Calculations on Cu₅Ag₂Ni (Pmmm, no. 47) with EAM (force field) (remark: doubtful: it relaxed to a cell whose proportions differ from the given one's by over 8%) yield a volume of the unit cell of 108.0 Å³, a number of formula units Z of 1 and a volume per atom of 13.50 Å³.
With r²SCAN, we obtain for Nd₆GeV₅O₂₄ (Imm2, no. 44) a unit cell volume of 1050 Å³, a number of atoms in the cell of 72 and a volume per atom of 14.58 Å³.
Calculations on germanium monoarsenide (C2/m, no. 12) with r²SCAN+D4 yield a volume of the unit cell of 595.0 Å³ and a number of atoms in the cell of 24.
With GGA-PBE, we obtain for InGa2AlAs4 (Cm) a unit cell volume of 400.4 Å³ and a number of formula units Z of 2.
Calculations on MgLu2Al (Fm-3m) with vdW-DF-cx yield a cell volume of 360.4 Å³ and a number of atoms in the cell of 16.
With r²SCAN, we obtain for Sn₄V₆Sc (R3̄m, no. 166) a volume of the unit cell (hexagonal axes) of 576.8 Å³ and a number of formula units Z of 3.
With r²SCAN+U, we obtain for Cs2CaU2O7 (I4/mmm) a unit cell volume of 446.6 Å³ and a number of formula units Z of 2.
Calculations on Sn₂LaKO₆ (I4̄2m, no. 121) with GGA-PBEsol yield a conventional cell volume (Z = 2) of 264.8 Å³.
With r²SCAN, we obtain for Cu₂RhBa (R3m, no. 160) a conventional cell volume (hexagonal axes, 12 atoms) of 261.4 Å³.
Calculations on Sn₂Cu₃Ag₃ (Amm2, no. 38) with GGA-PBE yield a cell volume V of 550.3 Å³ and a number of atoms in the cell of 32.
With DFT-LDA, we obtain for SnTi₃ (Pm3̄m, no. 221) a unit cell volume of 67.16 Å³, a number of formula units Z of 1 and a volume per atom of 16.79 Å³.
Calculations on AlIrMn₂ (Pnma, no. 62) with r²SCAN yield a unit cell volume (16 atoms) of 223.8 Å³.
Calculations on BiYLi₂Te₄ (P2/m, no. 10) with HSE yield a volume of the conventional unit cell (8 atoms) of 232.2 Å³.
With r²SCAN, we obtain for ordered Si₁.₅Sn₀.₅C (P3m1, no. 156) a unit cell volume of 94.74 Å³, a number of atoms in the cell of 6 and a volume per atom of 15.79 Å³.
Calculations on Mg₆O₇H₂ (R3̄m, no. 166) with r²SCAN+rVV10 yield a volume of the conventional unit cell (hexagonal axes, Z = 3) of 391.5 Å³ and a volume per atom of 8.700 Å³.
With PET-MAD-S 1.6+D3(BJ) (machine-learned potential), we obtain for ferroelectric lithium metaniobate (R3c, no. 161) a cell volume (hexagonal axes, Z = 6) of 311.3 Å³ and a volume per atom of 10.38 Å³.
With r²SCAN, we obtain for Ni₂CoSi₆ (Immm, no. 71) a cell volume (Z = 2) of 228.6 Å³.
With vdW-DF-cx, we obtain for Mn₂SeTe (P2/m, no. 10) a conventional cell volume of 84.41 Å³ and a number of formula units Z of 1.
Calculations on molybdenum mononitride (R3̄m, no. 166) with r²SCAN yield a cell volume V (hexagonal axes) of 300.0 Å³ and a number of formula units Z of 15.
Calculations on WAl₂O₅ (Pnnm, no. 58) with r²SCAN yield a conventional cell volume of 377.6 Å³ and a number of atoms in the cell of 32.
With r²SCAN, we obtain for Bi2WO6 (C2/m) a cell volume V (36 atoms) of 497.9 Å³ and a volume per atom of 13.83 Å³.
With PET-OMAD-S (machine-learned potential), we obtain for AlGa₂As₃ (Cm, no. 8) a conventional cell volume of 547.1 Å³ and a number of formula units Z of 4.
Calculations on CuCd (Fd-3m) with GGA-PBEsol yield a unit cell volume (Z = 8) of 250.3 Å³.
Calculations on Cu₂LiKBr₄ (I222, no. 23) with GGA-PBEsol yield a cell volume of 422.6 Å³, a number of formula units Z of 2 and a volume per atom of 26.42 Å³.